crystal & space group & theory & result \\
\hline
NaBiCd2Cl8 & P2/m & r2SCAN+SOC & valence-band spin-splitting energy 0.00 meV; k-linear spin-splitting coefficient of the valence band 0.00 eV Å; spin-splitting energy ΔE (CB) 0.00 meV; spin-splitting coefficient α for conduction electrons 0.00 eV Å \\
C₇H₅ON & P-1 & r2SCAN+SOC & valence-band spin-splitting energy 0.00 meV; k-linear spin-splitting coefficient of the valence band 0.00 eV Å; spin-splitting energy ΔE (CB) 0.00 meV; spin-splitting coefficient α for conduction electrons 0.00 eV Å \\
KReF₈ & P4/nmm & r2SCAN+SOC & valence-band spin-splitting energy 0.00 meV; k-linear spin-splitting coefficient of the valence band 0.00 eV Å; spin-splitting energy ΔE (CB) 0.00 meV; spin-splitting coefficient α for conduction electrons 0.00 eV Å \\
KPb2Br5 & P21/c & r2SCAN+SOC & valence-band spin-splitting energy 0.00 meV; k-linear spin-splitting coefficient of the valence band 0.00 eV Å; spin-splitting energy ΔE (CB) 0.00 meV; spin-splitting coefficient α for conduction electrons 0.00 eV Å \\
Li₂CaHfCl₈ & P-1 & r2SCAN+SOC & valence-band spin-splitting energy 0.00 meV; k-linear spin-splitting coefficient of the valence band 0.00 eV Å; spin-splitting energy ΔE (CB) 0.00 meV; spin-splitting coefficient α for conduction electrons 0.00 eV Å \\
BaCaMgBr₆ & P-31c & r2SCAN+SOC & valence-band spin-splitting energy 0.00 meV; k-linear spin-splitting coefficient of the valence band 0.00 eV Å; spin-splitting energy ΔE (CB) 0.00 meV; spin-splitting coefficient α for conduction electrons 0.00 eV Å \\
Ca₂NbN₃ & Cmc2₁ & r2SCAN+SOC & valence-band spin-splitting energy 6 meV; spin-splitting energy ΔE (CB) 76 meV \\
Rb5TlI6 & C2/m & r2SCAN+SOC & valence-band spin-splitting energy 0.00 meV; k-linear spin-splitting coefficient of the valence band 0.00 eV Å; spin-splitting energy ΔE (CB) 0.00 meV; spin-splitting coefficient α for conduction electrons 0.00 eV Å \\
Cd2Sb2O7 & Fd-3m & r2SCAN+SOC & valence-band spin-splitting energy 0.00 meV; k-linear spin-splitting coefficient of the valence band 0.00 eV Å; spin-splitting energy ΔE (CB) 0.00 meV; spin-splitting coefficient α for conduction electrons 0.00 eV Å \\
Li₆NBr₂Cl & I4/m & r2SCAN+SOC & valence-band spin-splitting energy 0.00 meV; k-linear spin-splitting coefficient of the valence band 0.00 eV Å; spin-splitting energy ΔE (CB) 0.00 meV; spin-splitting coefficient α for conduction electrons 0.00 eV Å \\
Sr2TiSnO6 & C2/m & r2SCAN+SOC & valence-band spin-splitting energy 0.00 meV; k-linear spin-splitting coefficient of the valence band 0.00 eV Å; spin-splitting energy ΔE (CB) 0.00 meV; spin-splitting coefficient α for conduction electrons 0.00 eV Å \\
KTl₂ZnF₅ & Immm & r2SCAN+SOC & valence-band spin-splitting energy 0.00 meV; k-linear spin-splitting coefficient of the valence band 0.00 eV Å; spin-splitting energy ΔE (CB) 0.00 meV; spin-splitting coefficient α for conduction electrons 0.00 eV Å \\